DFT results

formula & space group & functional & result \\
\hline
TiW & Cmmm & PET-MAD-S 1.6 (machine-learned potential) & unit cell volume 64.46 Å³; number of atoms in the cell 4 \\
rock-salt TbSe & Fm$\bar{3}$m & r²SCAN & unit cell volume (8 atoms) 191.6 Å³; volume per atom 23.95 Å³ \\
3C-SiC & F$\bar{4}$3m & HSE06 & unit cell volume (Z = 4) 82.24 Å³ \\
alpha-Sn & Fd-3m & SevenNet-0 (machine-learned potential) & unit cell volume (8 atoms) 293.2 Å³ \\